compound, space group, case, functional, ratio of the best axis's peak power factor with holes at 600 K by AMSET to the worst axis's at that doping, peak figure of merit with holes at 600 K for an assumed lattice, holes' deformation potential [eV], "electronic permittivity, as AMSET was given it", "static permittivity, as AMSET was given it", polar phonon's effective energy [meV]
Ca₆Sn₂NH, #225, "temperature: 600, carriers: holes, doping: 19", r²SCAN, 1.0, 0.78, 4.4, 12.8, 24.0, 28